DFT-PBEsol gives ordered PbS0.25Se0.75 in P4/mmm a standard entropy at 298.15 K of 98.46 J/(mol K).